Formula; Symmetry; Functional; Result
Bi4 Co1 Fe3 O12; P1; r2SCAN+U; "effective density of states in the valence band at 300 K 2.4e+20 cm^-3; spacing between the uppermost valence band and the next one of like spin 0.06 eV; E_VBM − E_VBM(opposite spin) 0.07 eV"
AcNb6Cl18; R-3; r2SCAN+rVV10; "effective density of states in the valence band at 300 K 2.4e+20 cm^-3; spacing between the uppermost valence band and the next one of like spin 1.03 eV; E_VBM − E_VBM(opposite spin) 1.03 eV"
F6 Ir1 Sr1; P-1; r2SCAN meta-GGA; "effective density of states in the valence band at 300 K 2e+21 cm^-3; spacing between the uppermost valence band and the next one of like spin 0.00 eV; E_VBM − E_VBM(opposite spin) 0.25 eV"
La1 Rb4 Te8 U3; R-3m; r2SCAN+rVV10; "effective density of states in the valence band at 300 K 2.4e+19 cm^-3; spacing between the uppermost valence band and the next one of like spin 0.12 eV; E_VBM − E_VBM(opposite spin) 1.61 eV"
Br4 F1 Np1; I4/m; r2SCAN+rVV10; "effective density of states in the valence band at 300 K 1.2e+20 cm^-3; spacing between the uppermost valence band and the next one of like spin 0.18 eV; E_VBM − E_VBM(opposite spin) 0.30 eV"
Cl6 I1 Mn1 Rb1; Cm; r2SCAN+U+rVV10; "effective density of states in the valence band at 300 K 3.8e+20 cm^-3; spacing between the uppermost valence band and the next one of like spin 0.00 eV; E_VBM − E_VBM(opposite spin) 0.02 eV"
Cl6 Mg1 Na1 Sn1; P-31c; r2SCAN+rVV10; "effective density of states in the valence band at 300 K 1.7e+21 cm^-3; spacing between the uppermost valence band and the next one of like spin 0.00 eV; E_VBM − E_VBM(opposite spin) 2.21 eV"
Cd1 F6 Ni1 Rh1; P-31c; r2SCAN+U; "effective density of states in the valence band at 300 K 2.8e+20 cm^-3; spacing between the uppermost valence band and the next one of like spin 0.00 eV; E_VBM − E_VBM(opposite spin) 0.56 eV"
double perovskite Y2NiRuO6; -; r2SCAN+U; "effective density of states in the valence band at 300 K 1.4e+20 cm^-3; spacing between the uppermost valence band and the next one of like spin 0.00 eV; E_VBM − E_VBM(opposite spin) 0.59 eV"
Cr1 Cs2 Cu2 S4; P42/mcm; r2SCAN meta-GGA; "effective density of states in the valence band at 300 K 2.3e+19 cm^-3; spacing between the uppermost valence band and the next one of like spin 0.00 eV; E_VBM − E_VBM(opposite spin) 0.51 eV"
Ce1 Sc1 Se4 Tl2; P2/m; r2SCAN+rVV10; "effective density of states in the valence band at 300 K 1.1e+21 cm^-3; spacing between the uppermost valence band and the next one of like spin 0.51 eV; E_VBM − E_VBM(opposite spin) 0.50 eV"
Br9 Cr2 Pb1 Rb3; Cm; r2SCAN+U+rVV10; "effective density of states in the valence band at 300 K 5.4e+19 cm^-3; spacing between the uppermost valence band and the next one of like spin 0.36 eV; E_VBM − E_VBM(opposite spin) 1.67 eV"
Cr2 O7 Zn2; Cm; r2SCAN+U; "effective density of states in the valence band at 300 K 6.8e+19 cm^-3; spacing between the uppermost valence band and the next one of like spin 0.70 eV; E_VBM − E_VBM(opposite spin) 1.16 eV"
Ga2CrVO6; R3; r2SCAN+U; "effective density of states in the valence band at 300 K 9.9e+20 cm^-3; spacing between the uppermost valence band and the next one of like spin 0.00 eV; E_VBM − E_VBM(opposite spin) 2.15 eV"
Bi12FeO20; I222; r2SCAN+U; "effective density of states in the valence band at 300 K 3.1e+20 cm^-3; spacing between the uppermost valence band and the next one of like spin 0.01 eV; E_VBM − E_VBM(opposite spin) 0.08 eV"
Am1 Br6 Rb2; C2/m; r2SCAN+rVV10; "effective density of states in the valence band at 300 K 5.5e+19 cm^-3; spacing between the uppermost valence band and the next one of like spin 0.20 eV; E_VBM − E_VBM(opposite spin) 0.37 eV"
C12H8Cu3N14O6; P-1; r2SCAN+rVV10; "effective density of states in the valence band at 300 K 3e+20 cm^-3; spacing between the uppermost valence band and the next one of like spin 0.12 eV; E_VBM − E_VBM(opposite spin) 0.32 eV"
Ca3 Mn7 O24 Sr5 Ti1; Cm; r2SCAN+U; "effective density of states in the valence band at 300 K 9.6e+19 cm^-3; spacing between the uppermost valence band and the next one of like spin 0.02 eV; E_VBM − E_VBM(opposite spin) 0.05 eV"
Cl4 Cs2 I2 Nb1; I4/mmm; r2SCAN+rVV10; "effective density of states in the valence band at 300 K 2.3e+19 cm^-3; spacing between the uppermost valence band and the next one of like spin 1.92 eV; E_VBM − E_VBM(opposite spin) 1.51 eV"
Eu1 F6 Rb2; P-3m1; r2SCAN meta-GGA; "effective density of states in the valence band at 300 K 5e+20 cm^-3; spacing between the uppermost valence band and the next one of like spin 0.28 eV; E_VBM − E_VBM(opposite spin) 0.60 eV"
Ca4 Co1 O14 Si4 Zn1; P-4; r2SCAN+U; "effective density of states in the valence band at 300 K 6.2e+20 cm^-3; spacing between the uppermost valence band and the next one of like spin 0.19 eV; E_VBM − E_VBM(opposite spin) 0.82 eV"
AlCr2VS6; R3; r2SCAN meta-GGA; "effective density of states in the valence band at 300 K 3.7e+20 cm^-3; spacing between the uppermost valence band and the next one of like spin 0.04 eV; E_VBM − E_VBM(opposite spin) 0.31 eV"
F7 Rb3 W1; P4/mbm; r2SCAN+U; "effective density of states in the valence band at 300 K 1.2e+21 cm^-3; spacing between the uppermost valence band and the next one of like spin 0.00 eV; E_VBM − E_VBM(opposite spin) 1.59 eV"
Cs3 La3 S8 U1; R-3m; r2SCAN+rVV10; "effective density of states in the valence band at 300 K 7.1e+19 cm^-3; spacing between the uppermost valence band and the next one of like spin 0.29 eV; E_VBM − E_VBM(opposite spin) 1.63 eV"
Cl8 H2 Pu1 Tl1; P-1; r2SCAN+rVV10; "effective density of states in the valence band at 300 K 6.6e+19 cm^-3; spacing between the uppermost valence band and the next one of like spin 0.26 eV; E_VBM − E_VBM(opposite spin) 0.29 eV"
WSe6ICl6; P-1; r2SCAN+U+rVV10; "effective density of states in the valence band at 300 K 1.6e+20 cm^-3; spacing between the uppermost valence band and the next one of like spin 0.14 eV; E_VBM − E_VBM(opposite spin) 0.06 eV"
Al2 Br8 Eu1; P2/c; r2SCAN+rVV10; "effective density of states in the valence band at 300 K 5.9e+21 cm^-3; spacing between the uppermost valence band and the next one of like spin 0.00 eV"
LaAl4Cm3O12; R32; r2SCAN meta-GGA; "effective density of states in the valence band at 300 K 1.9e+20 cm^-3; spacing between the uppermost valence band and the next one of like spin 0.00 eV; E_VBM − E_VBM(opposite spin) 0.03 eV"
Pb2OsF8; P-1; r2SCAN+rVV10; "effective density of states in the valence band at 300 K 2.1e+21 cm^-3; spacing between the uppermost valence band and the next one of like spin 0.60 eV"